Simulation summary

r2SCAN run on LiFeSSe (space group #156) finished: volume of the unit cell (Z = 1) = 72.85 Å³, volume per atom = 18.21 Å³
RPBE+D3 run on GaBNP (space group P-6m2) finished: volume of the unit cell = 62.03 Å³, number of formula units Z = 1
PET-OMat-S (machine-learned potential) run on Ta7Al (space group #65) finished: volume of the unit cell = 287.4 Å³, number of atoms in the cell = 16
r2SCAN run on Zr4AuZnC2 (space group #187) finished: volume of the unit cell = 136.2 Å³, number of formula units Z = 1, volume per atom = 17.03 Å³
r2SCAN+D3(BJ) run on CdTeMoO6 (space group P-421m) finished: volume of the unit cell = 249.9 Å³, number of formula units Z = 2
PBEsol run on Zr4Ga3Si5 (space group #8) finished: volume of the unit cell = 405.2 Å³, number of atoms in the cell = 24
PBE run on WMo2Ru (space group #225) finished: volume of the unit cell (Z = 4) = 247.8 Å³
r2SCAN run on TiPdPb (space group #216) finished: volume of the unit cell = 246.4 Å³, number of atoms in the cell = 12
r2SCAN+rVV10 run on Ni8LiCu3 (space group #164) finished: volume of the unit cell (12 atoms) = 127.7 Å³
MACE-MPA-0 (machine-learned potential) run on Eu3Sb5O12 (space group #217) finished: volume of the unit cell (80 atoms) = 1329 Å³
PBEsol run on Co3NiSi4 (space group R3) finished: volume of the unit cell (hexagonal axes) = 255.9 Å³, number of formula units Z = 3
PBEsol run on Pd2AgGa (space group #123) finished: volume of the unit cell = 59.39 Å³, number of atoms in the cell = 4
PET-OMAD-S (machine-learned potential) run on RbNbCl6 (space group R-3m) finished: volume of the unit cell (hexagonal axes) = 691.5 Å³, number of formula units Z = 3, volume per atom = 28.81 Å³
r2SCAN+D3(BJ) run on TaIrSi (space group #62) finished: volume of the unit cell = 173.9 Å³, number of atoms in the cell = 12
PBEsol run on PtCuSn6 (space group #148) finished: volume of the unit cell (hexagonal axes, 24 atoms) = 563.0 Å³
BEEF-vdW run on Mn3Pd4 (space group #12) (remark: not the ground state) finished: volume of the unit cell (14 atoms) = 221.6 Å³, volume per atom = 15.83 Å³
PBE run on Mg3MnFe2 (space group #227) finished: volume of the unit cell = 1560 Å³, number of formula units Z = 16
r2SCAN run on Mg5Se4S (space group #166) finished: volume of the unit cell (hexagonal axes) = 596.7 Å³, number of formula units Z = 3
r2SCAN run on YSc2Se4 (space group #63) finished: volume of the unit cell = 652.1 Å³, number of formula units Z = 4
r2SCAN+rVV10 run on Nb2PdTe6 (space group #162) finished: volume of the unit cell (Z = 1) = 250.0 Å³, volume per atom = 27.78 Å³
r2SCAN+rVV10 run on RuPdAs6 (space group Pn-3) finished: volume of the unit cell = 619.2 Å³, number of atoms in the cell = 32
mBEEF run on TiCo4Ni (space group #216) (remark: doubtful) finished: volume of the unit cell = 280.2 Å³, number of atoms in the cell = 24
r2SCAN+rVV10 run on Hg2AsCl (space group #51) finished: volume of the unit cell = 221.8 Å³, number of atoms in the cell = 8
r2SCAN run on Cs4HgGa2GeTe8 (space group Cc) finished: volume of the unit cell = 2655 Å³, number of atoms in the cell = 64
PBEsol run on TiMo3N2 (space group #44) finished: volume of the unit cell = 140.1 Å³, number of formula units Z = 2
r2SCAN+rVV10 run on Tl2CN2 (space group P-1) finished: volume of the unit cell = 294.3 Å³, number of atoms in the cell = 15
LDA run on HfZrO4 (space group P-4m2) finished: volume of the unit cell (6 atoms) = 64.17 Å³
PET-MAD-S 1.6 (machine-learned potential) run on Fr3RbCu4 (space group #47) finished: volume of the unit cell (8 atoms) = 321.5 Å³
rev-vdW-DF2 run on B2 VRu finished: volume of the unit cell (2 atoms) = 26.66 Å³
r2SCAN run on Al2MoO6 (space group Pbcn) finished: volume of the unit cell (Z = 4) = 340.2 Å³, volume per atom = 9.450 Å³
PBEsol run on Hf2ZrTaSi4 (space group #25) finished: volume of the unit cell = 134.9 Å³, number of formula units Z = 1
PET-OMAD-S+D3(BJ) (machine-learned potential) run on B4As3N (space group P-43m) finished: volume of the unit cell (Z = 1) = 89.85 Å³, volume per atom = 11.23 Å³